DFT results

CuS<sub>2</sub>(100) [Pa-3]/Sr<sub>2</sub>Sn(001) [Pnma] stack / r2SCAN+rVV10 / shortest nearest-neighbor distance across the interface: 2.41 Å / interface dipole (ID): 2.63 eV